DFT results

Calculations on Eu6CdIn [P-6m2] with DFT (PBEsol) yield a volume of the conventional unit cell of 248.9 Å³ and a number of formula units Z of 1.

Calculations on BaNi4Si4Sr3 [I4mm, No. 107] with DFT (PBEsol) yield a volume of the conventional unit cell of 557.7 Å³ and a number of formula units Z of 2.

With DFT (r2SCAN), we obtain for Ge15Mg20Sr4 [P4/m, No. 83] a volume of the conventional unit cell (39 atoms) of 899.7 Å³.

Calculations on CdHg3SeTe3 [P4/mmm, No. 123] with MACE-MPA-0 (machine-learned potential) yield a volume of the conventional unit cell (8 atoms) of 226.1 Å³ and a volume per atom of 28.26 Å³.

With PET-OMat-S (machine-learned potential), we obtain for AgCuCdGeSe4 [I-4] a volume of the conventional unit cell (Z = 2) of 408.2 Å³ and a volume per atom of 25.51 Å³.

Calculations on BrCN [R3m, No. 160] with r2SCAN+rVV10 yield a volume of the conventional unit cell (hexagonal axes) of 188.7 Å³ and a number of atoms in the cell of 9.

With PET-OMat-S (machine-learned potential), we obtain for Ge5Si [P3m1, No. 156] a volume of the conventional unit cell of 139.4 Å³ and a number of formula units Z of 1.

With DFT (PBEsol), we obtain for Ba3Cu2O6 [I4/mmm] a volume of the conventional unit cell of 324.9 Å³, a number of atoms in the cell of 22 and a volume per atom of 14.77 Å³.

Calculations on Au2CaSSiTe3 [Cm, No. 8] with DFT (r2SCAN) yield a volume of the conventional unit cell of 458.0 Å³ and a number of formula units Z of 2.

Calculations on HgLu6O12Sn [R3, No. 146] with hybrid DFT (HSE06) yield a volume of the conventional unit cell (hexagonal axes, Z = 3) of 811.2 Å³ and a volume per atom of 13.52 Å³.

With MACE-MPA-0 (machine-learned potential), we obtain for MgS3Ti [P1, No. 1] a volume of the conventional unit cell of 201.6 Å³ and a number of formula units Z of 2.

With DFT (LDA), we obtain for cadmium tetraphosphide (CdP4) [P21/c, No. 14] a volume of the conventional unit cell (Z = 2) of 195.3 Å³ and a volume per atom of 19.53 Å³.